DFT results

When trigonal In<sub>3</sub>NP<sub>2</sub> in #156 is calculated with PET-OMat-S (machine-learned potential), the cell volume (6 atoms) is 137.0 Å³.

When Ba6InGaO10 in I-42m is calculated with SCAN+rVV10, the cell volume is 628.1 Å³ and the number of formula units Z is 2.

When Mg2Cr8Pd9Pt4Cd in P4/mmm is calculated with r2SCANh, the unit cell volume is 359.3 Å³, the number of formula units Z is 1 and the volume per atom is 14.97 Å³.

We ran GGA-PBEsol on tetragonal Pb<sub>5</sub>MgTeSe<sub>3</sub>S<sub>2</sub> in #107 and found that its unit cell volume is 1314 Å³ and its number of atoms in the cell is 48.